DFT-PBEsol gives IrScSi [Pnma, No. 62] a ρph(300 K) along the highest-conductivity axis, with SOC of 65.62 uOhm cm, a resistivity anisotropy ρ_max/ρ_min with SOC of 1.93, a Ziman resistivity ρe-ph at T = 77 K with spin-orbit coupling (SOC) of 10.51 uOhm cm, a phonon-limited temperature coefficient of resistivity α (300 K, SOC included) of 0.383 % per K, a Drude momentum relaxation time at room temperature including spin–orbit interaction of 17.5 fs and a plasma frequency (PBEsol+SOC) of 1.88 eV.